Calculated properties

The 193Ir Mössbauer spectrum of Nb2Ir9Cu (P4/mmm) was studied in r2SCAN meta-GGA, where its average isomer shift relative to Ir metal equals 0.46 mm/s.
Within r2SCAN meta-GGA, the 193Ir Mössbauer spectrum of La6RuIr2Pd (R3) is found to have an average isomer shift relative to Ir metal of 3.38 mm/s.
Within r2SCAN meta-GGA, the 193Ir Mössbauer spectrum of MgZr2Ir5B2 (P4/mbm) is found to have an average isomer shift relative to Ir metal of 0.01 mm/s.
The Mössbauer hyperfine parameters of 193Ir in Sc₃Ir₇Si₄ (C2/m, monoclinic) was studied in r2SCAN meta-GGA, where its average isomer shift relative to Ir metal equals 0.20 mm/s.
Within r2SCAN meta-GGA, the 193Ir Mössbauer spectrum of CrRu5Ir6 (Cmmm) is found to have an average isomer shift relative to Ir metal of 0.83 mm/s.
The Mössbauer hyperfine parameters of 193Ir in La₉Ru₂Ir₄ (P3̄c1, trigonal) was studied in r2SCAN meta-GGA, where its average isomer shift relative to Ir metal equals 3.18 mm/s.
Within r2SCAN meta-GGA, the Mössbauer hyperfine parameters of 193Ir in BaIr₂Cu (R3m, rhombohedral) is found to have an average isomer shift relative to Ir metal of 1.72 mm/s.
Within r2SCAN meta-GGA, the Mössbauer hyperfine parameters of 193Ir in Ca₂Ir₂ZnIn₃ (Cm, monoclinic) is found to have an average isomer shift relative to Ir metal of 0.43 mm/s.
The Mössbauer hyperfine parameters of 193Ir in Ti₂FeIr₂AgAl₂ (P4̄m2, tetragonal) was studied in r2SCAN meta-GGA, where its average isomer shift relative to Ir metal equals 1.13 mm/s.
The Mössbauer hyperfine parameters of 193Ir in LaIrGa (P6̄2m, hexagonal) was studied in r2SCAN meta-GGA, where its average isomer shift relative to Ir metal equals 1.46 mm/s.
The Mössbauer hyperfine parameters of 193Ir in ZrIr₅P (P4/mmm, tetragonal) was studied in r2SCAN meta-GGA, where its average isomer shift relative to Ir metal equals 0.04 mm/s.
Within r2SCAN meta-GGA, the 193Ir Mössbauer spectrum of MgIr4Ga3 (R-3m) is found to have an average isomer shift relative to Ir metal of -1.05 mm/s.